Pt$_{2}$MgGa (space group #123) by HISS+SOC → unit cell volume (Z = 1) 59.85 Å³
Al$_{2}$NP (space group #187) by DFT-LDA → volume of the conventional unit cell 62.70 Å³, number of formula units Z 1
Sc4BS3 (space group R-3m) by r2SCAN meta-GGA → cell volume V (hexagonal axes, Z = 3) 412.1 Å³
In5AlGa2PAs7 (space group Pm) by HSE06 hybrid DFT → conventional cell volume (16 atoms) 414.3 Å³
CoIrPt$_{4}$ (space group #12) by r2SCAN meta-GGA → volume of the unit cell (12 atoms) 174.8 Å³, volume per atom 14.57 Å³
Fe (space group #225) by GGA-PBEsol (remark: doubtful) → cell volume V (4 atoms) 40.05 Å³, volume per atom 10.01 Å³
MgAg$_{2}$SnSe$_{4}$ (space group #121) by HSE06 hybrid DFT → cell volume V (Z = 2) 442.1 Å³
Ca$_{2}$Mg$_{2}$GeSi (space group #99) by r2SCAN meta-GGA → volume of the conventional unit cell 140.6 Å³, number of atoms in the cell 6
Pd$_{7}$Cu$_{5}$ (space group #12) by r2SCAN meta-GGA → unit cell volume (Z = 2) 326.5 Å³
Ba$_{2}$AgAuSb$_{2}$ (space group #187) by r2SCAN+rVV10 → unit cell volume (Z = 1) 185.3 Å³
Y6IrO12 (space group R-3) by MACE-MPA-0 (machine-learned potential) → conventional cell volume (hexagonal axes, Z = 3) 790.7 Å³
HfZr$_{3}$In$_{2}$ (space group #164) by r2SCAN-L → volume of the unit cell 133.4 Å³, number of formula units Z 1, volume per atom 22.24 Å³
W5MoN6 (space group P-6m2) by PET-OMat-S (machine-learned potential) → unit cell volume 124.0 Å³, number of formula units Z 1
Ca$_{2}$AuAg (space group #123) by BLYP → volume of the unit cell 103.2 Å³, number of formula units Z 1, volume per atom 25.79 Å³
WPN3 (space group Amm2) by MACE-MPA-0 (machine-learned potential) → conventional cell volume 135.7 Å³, number of atoms in the cell 10
LaMo2Sn2C (space group P4/mmm) by PET-OMAD-S (machine-learned potential) → unit-cell volume (Z = 1) 114.0 Å³, volume per atom 18.99 Å³
Ag2CdGeTe4 (space group I-4) by r2SCAN meta-GGA → cell volume V (Z = 2) 516.8 Å³
NaMgAs (space group #129) by GGA-PBEsol → unit cell volume 136.5 Å³, number of atoms in the cell 6
RuPrGd2 (space group Pnma) by PBE+U → unit cell volume 456.6 Å³, number of atoms in the cell 16
Cd6HfO8 (space group Fm-3m) by SevenNet-0 (machine-learned potential) → conventional cell volume 860.0 Å³, number of atoms in the cell 60
Sc4BiTe3 (space group Cmmm) by GGA-PBEsol → unit cell volume 397.7 Å³, number of atoms in the cell 16
In2AgZn (space group P4mm) by AM05 → unit cell volume (4 atoms) 80.67 Å³
C12H16ZnN2S8 (space group C2/m) by r2SCAN+D3(BJ) → cell volume (78 atoms) 1027 Å³, volume per atom 13.17 Å³
Cs$_{2}$MnF$_{6}$ (space group #164) by GGA-PBEsol → volume of the conventional unit cell 158.7 Å³, number of atoms in the cell 9
LaIrSbO$_{6}$ (space group #149) by SevenNet-l3i5 (machine-learned potential) → unit cell volume 128.5 Å³, number of formula units Z 1, volume per atom 14.28 Å³
MgZr3Ir2NiIn2 (space group Amm2) by SevenNet-0 (machine-learned potential) → unit-cell volume (18 atoms) 340.2 Å³
HfZrTi2O8 (space group Pmm2) by PET-OMat-S (machine-learned potential) → volume of the unit cell 129.5 Å³, number of atoms in the cell 12
Ta$_{2}$GaC MAX phase by PET-OMat-S (machine-learned potential) → volume of the unit cell 115.7 Å³, number of atoms in the cell 8
ReMo3S8 (space group Pmm2) by GFN1-xTB (tight binding) (remark: doubtful: it relaxed to a cell whose proportions differ from the given one's by over 8%) → unit cell volume (Z = 1) 212.8 Å³
Fr$_{2}$NaPmCl$_{6}$ (space group #225) by r2SCAN+rVV10 → cell volume 1269 Å³, number of formula units Z 4
CdIn$_{4}$As$_{4}$Se (space group #160) by HSE06+D3 → unit cell volume (hexagonal axes) 823.2 Å³, number of atoms in the cell 30, volume per atom 27.44 Å³
AuSbCl$_{7}$ (space group #5) by r2SCAN+D4 → unit cell volume 1061 Å³, number of atoms in the cell 36, volume per atom 29.48 Å³